1. Cd₃HgS₃Se (P4/mmm): SOGGA near-Fermi-level density of states (DOS, window half-width ≈ 0.2 eV) 0.168 states/eV per atom